Computed values

Task: estimate the DFT (r2SCAN) result for Ir2SrBaO6 (P3m1, #156).
Answer: volume of the unit cell 145.4 Å³ and number of atoms in the cell 10